Computed values

- Gd(IO3)3 in P21/c, 155Gd Mössbauer spectrum: r2SCAN isomer shift against a source in SmPd3 (Gd) 0.59 mm/s, quadrupole coupling (Gd) 5.00 mm/s, field gradient Vzz (Gd) 11.4 ×10²¹ V/m², field gradient's asymmetry (Gd) 0.59